Simulation summary

| compound | space group | case | functional | remark | result |
|---|---|---|---|---|---|
| Ba2Sr3Ca(BO3)4 | P2/m | - | HSE | - | theoretical smallest direct band-gap energy E_g,dir 5.35 eV; ρ 4.49 g/cm^3; decomposition energy (negative if stable) 29 meV atom⁻¹ |
| C2H3KN8O2 | P-1, triclinic | - | r2SCAN+rVV10 | - | convex hull distance ΔE_hull 365 meV atom⁻¹; E_coh per atom 4.42 eV/atom; ρ 2.06 g/cm^3 |
| Bi2Ge3Se6 | R3m, rhombohedral | free carriers (electrons) | r2SCAN + spin-orbit coupling | The undoped crystal's own electrons and holes change the coefficient by 10 μV/K or more up to 10²¹ per cm³ at 300 K, up to 10²¹ at 600 K and up to 10²¹ at 900 K, and the second set's often at heavier doping and lower temperature too. Those values hang on the overlap, and on giving electrons and holes the same relaxation time. r2SCAN can close a real gap. HSE06 gives these bands no gap | thermoelectric power at 900 K and a carrier density of 1e+18 cm⁻³ -10 μV/K; thermoelectric power at 900 K and a carrier density of 1e+19 cm⁻³ -10 μV/K; thermoelectric power at 900 K and a carrier density of 1e+20 cm⁻³ -11 μV/K; thermoelectric power at 900 K and a carrier density of 1e+21 cm⁻³ -18 μV/K |
| cubic perovskite BaNbO3 | - | - | SCAN+rVV10 | - | ΔH_f -3.24 eV/atom |
| LiYZn2S4 | P-3m1, trigonal | - | HSE | - | theoretical band gap 2.91 eV |
| Ag2HgSiTeSe3 | Cm, monoclinic | - | r2SCAN+rVV10 | - | V_zz at the Ag nucleus -6.30 ×10²¹ V/m²; η_Q(Ag) 0.57; V_zz at the Si nucleus 0.74 ×10²¹ V/m²; V_zz at the Te nucleus -44.1 ×10²¹ V/m²; η_Q(Te) 0.61 |
| K2Hf2O5 | Pnna, orthorhombic | - | r²SCAN | - | abs(C_Q) for Hf 869 MHz; highest nuclear quadrupole resonance frequency of hafnium 184 MHz |
| Rb2Sc2In2O7 | P-31m, trigonal | - | r²SCAN | - | number of electrons in occupied 4p states per Rb atom 5.9; band center ε_4p − E_VBM of occupied Rb states -9.72 eV; number of electrons in occupied 3d states per Sc atom 1.2; band center ε_3d − E_VBM of occupied Sc states -1.94 eV; number of electrons in occupied 5s states per In atom 0.6; band center ε_5s − E_VBM of occupied In states -4.83 eV |
| HfTiPd | P4/nmm, tetragonal | on the lattice of HfTiCu | HSE | - | theoretical band gap 0.00 eV |
| ordered Rb0.5Li0.5AgTe | P-3m1, trigonal | - | GGA-PBEsol | - | lowest ω_opt(Γ) (< 0 if imaginary) 19.31 1/cm |
| Na2BiNi2O6 | C2/m, monoclinic | - | HSE | - | size of the largest magnetic moment inside any nickel atomic sphere 1.44 μB |
| Ca2SnTe3 | Immm, orthorhombic | - | r2SCAN+rVV10 shifted to the HSE06 gap | - | theoretical offset of the absorption onset above the band gap 0.07 eV; E_onset (direct absorption, α = 10/μm) 1.64 eV; theoretical maximum power conversion efficiency of a 0.5 μm thick solar cell from direct absorption 28.6 % |
| V4Al3 | I4/mmm, tetragonal | - | r²SCAN | - | resistivity ρ_a at T = 300 K 14 μΩ cm; electrical resistivity along the c axis at 300 K 92 μΩ cm |
| non-crystalline Al0.55B0.45O1.286N0.143 | - | - | r2SCAN with HSE06's shift | a learned potential made the glass | theoretical Tauc-plot optical bandgap 6.028 eV; n at 633 nm 1.619 |
| VI3 | C2/c | - | r2SCAN+U+rVV10 | - | mean Bader effective charge Q_B of V 1.42 e; mean Bader effective charge Q_B of I -0.47 e |
| ordered HfTe0.5Se1.5 | P-3m1, trigonal | - | r2SCAN+rVV10 | - | modulus of rigidity 22.8 GPa; Young's modulus E 55.3 GPa; Poisson's ratio 0.21; ρ 7.43 g/cm^3; modulus of hydrostatic compression 26.1 GPa; A^U 3.5 |
| Ni9Al2Te | P4/mmm | - | r²SCAN | - | elastic stiffness constant C11 289 GPa; elastic stiffness constant C12 139 GPa; elastic stiffness constant C13 147 GPa; elastic stiffness constant C33 259 GPa; elastic stiffness constant C44 104 GPa; elastic stiffness constant C66 108 GPa |
| Ni4Pt3 | R3, rhombohedral | - | HSE | - | theoretical band gap 0.00 eV |
| HfCuGa2 | Cmcm, orthorhombic | at 4 GPa | optB88-vdW | - | theoretical band gap 0.00 eV |
| Bi2VTe5 | R-3m, rhombohedral | - | r2SCAN+rVV10 | - | theoretical band gap 0.00 eV |
| La2MgTe4 | I-42d, tetragonal | - | G0W0 with spin-orbit coupling | - | theoretical band gap 1.63 eV |
| a-La0.7Sc0.3O1.5/4H-SiC heterojunction | - | - | r2SCAN with hybrid band edges | a learned potential made the glass | VBO (barrier for holes) 1.825 eV |
| InGa2P2As | I-4m2, tetragonal | - | BEEF-vdW | - | ΔH_f -0.31 eV/atom |
| Fr2NaLiSe2 | P-4m2 | - | GGA-PBEsol | - | static ε_r 11.1 |
| La2CoN2 | I4/mmm | - | r²SCAN | - | net magnetic moment μ 0.00 μ_B/atom |
| K2ScNpTe4 | P2/m, monoclinic | - | r2SCAN+rVV10 | - | m_h* (∥ b) 0.23 m₀; hole effective mass along a direction 4° from [101] 7.5 m₀ |
| CuGaSe2(101) with a Ba2NF(01-12) overlayer | - | - | r2SCAN+rVV10 | - | work of separation 0.577 J/m2; shortest nearest-neighbor distance across the interface 3.21 Å |
| YCu3As2 | P-3m1, trigonal | on the lattice of YCu3P2 | PET-OMAD-S (machine-learned potential) | - | lowest ω_opt(Γ) (< 0 if imaginary) 110.9 1/cm |
| U2Al3C4 | P63/mmc, hexagonal | - | r²SCAN | - | ε_2^inter(3 eV) 10; ε_2^inter(5 eV) 9.0 |
| BaCuTe2O7 | Ama2 | at 300 K | r²SCAN | - | ω at 50% κ_ph accumulation (100 nm grains) 65 1/cm; ω at 90% κ_ph accumulation (100 nm grains) 266 1/cm |
| ordered YTe0.5S0.5 | R3m, rhombohedral | - | LDA | - | bulk modulus K 91 GPa |
| Au2In2BiSb | P-4m2, tetragonal | +2% biaxial strain in the (001) plane | r²SCAN | - | lattice parameter a 4.874 Å; length of lattice vector c 6.613 Å; ρ 10.09 g/cm^3; average nearest-neighbor distance 2.919 Å; distance from antimony to the closest atom in its first coordination shell 3.034 Å; distance from antimony to the furthest atom in its first coordination sphere 3.447 Å |